Calculations on dilithium cyanamide [I4/mmm, no. 139] (+1% biaxial strain in (001), no Poisson relaxation) with PBEsol yield a softest optical mode frequency at q = 0 (negative if unstable) of 284.3 cm-1, an average high-frequency dielectric constant of 2.739, a n_avg (long-wavelength limit, mean over directions) of 1.655 and an optical birefringence (extraordinary minus ordinary) of 0.449. Calculations on Nb2V3Al [R-3m, no. 166] ((11-20) plane strained biaxially by -2.4%) with PBEsol yield a softest optical mode frequency at q = 0 (negative if unstable) of 142.1 cm-1. With PET-OMAD-S (machine-learned potential), we obtain for MgCd4SSe4 [R3m, no. 160] (at the lattice parameters of MgZn4SSe4) a softest optical mode frequency at q = 0 (negative if unstable) of -35.63 cm-1. With r2SCAN+D3(BJ), we obtain for Sb2S3 [R-3m] a softest optical mode frequency at q = 0 (negative if unstable) of 51.19 cm-1.